DFT results

crystal, space group, theory, hydrostatic bulk modulus [GPa]
Ba₅La₃Ga₄O₁₆, P1, r2SCAN, 85.3
Sc₄HfCu₅, P4/mmm, r2SCAN, 102